crystal	space group	theory	result
1T-SnSe2	P-3m1	PBE+D3(BJ)	volume of the conventional unit cell 76.77 Å³; number of atoms in the cell 3
NbTe2	P-3m1	r2SCAN+D4	volume of the conventional unit cell 332.8 Å³; number of formula units Z 4; volume per atom 27.73 Å³
Ag2ZnPbSe4	I-4	rMS-RPBEl	volume of the conventional unit cell 443.6 Å³; number of formula units Z 2
SrPbCu2O2Se2	P3m1	r2SCAN+rVV10	volume of the conventional unit cell (8 atoms) 155.4 Å³; volume per atom 19.42 Å³
Cs6OBr3Cl	R-3c	r2SCAN	volume of the conventional unit cell (hexagonal axes, Z = 6) 2809 Å³; volume per atom 42.56 Å³
Cd5HgSe3Te3	P3m1	PBEsol	volume of the conventional unit cell (Z = 1) 374.2 Å³
CdMnOF2	Cc	r2SCAN+U	volume of the conventional unit cell 274.2 Å³; number of formula units Z 4
LiAc3SnS7	P63	r2SCANh	volume of the conventional unit cell (Z = 2) 607.4 Å³; volume per atom 25.31 Å³
K3TaNb2O9	Amm2	PBEsol	volume of the conventional unit cell (Z = 2) 383.1 Å³; volume per atom 12.77 Å³
Sr2Ir2Ga3	C2/m	r2SCAN	volume of the conventional unit cell 299.3 Å³; number of atoms in the cell 14
CuGaPCl	I212121	PET-OMAD-S (machine-learned potential)	volume of the conventional unit cell (Z = 4) 323.1 Å³
ThRu4B4	I41/acd	r2SCAN	volume of the conventional unit cell 860.4 Å³; number of formula units Z 8